First-principles data

## Na$_2$CaHgSb$_2$ (No. 26)
r2SCAN+rVV10 results
elastic constant (C44): 19.1 GPa
elastic constant (C55): 20.4 GPa
elastic constant (C66): 12.1 GPa